compound	space group	functional	total magnetic moment [μB/formula unit]
tetragonal Na2AgTaTe4	P-42m	r²SCAN+rVV10	0.00
triclinic S4O5F8	P1	PBE+D3	0.00
ZnAl2	P-3m1	r2SCAN	0.00
MoMnPt2	P4/mmm	r2SCAN	0.00
orthorhombic CuPtO2	Pmna	r²SCAN+U	0.00
monoclinic NbVO5	Cc	r2SCAN	0.00
orthorhombic Ta4VB4	Immm	PBE	0.00
triclinic MgHgPO4	P1	r²SCAN+rVV10	0.00